Q: What does r2SCAN give for HfZr2Fe9 (R-3m)?
A: The volume of the conventional unit cell (hexagonal axes, Z = 3) is 509.8 Å³.

Q: What does rMS-RPBEl give for SnO2 (Ibam)?
A: The cell volume (Z = 12) is 639.4 Å³ and the volume per atom is 17.76 Å³.

Task: estimate the r2SCAN+U result for lithium cobalt dioxide (P63/mmc).
Answer: volume of the unit cell 65.44 Å³ and number of atoms in the cell 8

Task: estimate the r2SCAN result for AgGeSbSe3 (P21/c).
Answer: unit cell volume 666.7 Å³, number of atoms in the cell 24 and volume per atom 27.78 Å³